Calculated properties

Al10 Ca1 Rh2 in Cmcm by r2SCAN => ⟨ε<sub>2</sub>^inter⟩ (800–2500 nm) 41
C1 Ga1 V2 in R3m by PET-OMat-S (machine-learned potential) => lowest optical phonon frequency at Γ (imaginary shown as negative) 128.2 cm^-1